First-principles data

r2SCAN run on tetragonal Re2Fe(103) [I4/mmm] (remark: on (103)) finished: activation barrier Ea for dissociative adsorption of N2(g) calculated with the r2SCAN functional = 0.00 eV